Calculated properties

AuSeO3 (P-1) | r2SCAN+rVV10 | band gap pressure coefficient -31.9 meV/GPa | calculated bandgap volume deformation potential αV 0.85 eV | calculated direct-gap volume deformation potential aV 0.87 eV | bulk modulus (K) 26.8 GPa
C6H10Cl2Cu2N2O2 (C2/c) | r2SCAN+rVV10 | band gap pressure coefficient -42.7 meV/GPa | calculated bandgap volume deformation potential αV 0.59 eV | calculated direct-gap volume deformation potential aV 0.40 eV | bulk modulus (K) 13.9 GPa
CaV2(PO4)3 (C2, #5) | r2SCAN+U | band gap pressure coefficient -7.4 meV/GPa | calculated bandgap volume deformation potential αV 1.04 eV | calculated direct-gap volume deformation potential aV 1.01 eV | d ln M/d ln V 0.26 | bulk modulus (K) 140 GPa
ZnHfN2 (I-42d, #122) | r²SCAN | band gap pressure coefficient -8.6 meV/GPa | calculated bandgap volume deformation potential αV 1.32 eV | calculated direct-gap volume deformation potential aV 1.22 eV | bulk modulus (K) 154 GPa